compound	symmetry	functional	result
IrSbP	P2$_1$/c	HSE06	cell volume (12 atoms) 219.9 Å³; volume per atom 18.33 Å³
(NH$_4$)$_2$C$_4$O$_4$	C2/m	r2SCAN+rVV10	unit-cell volume 324.4 Å³; number of formula units Z 2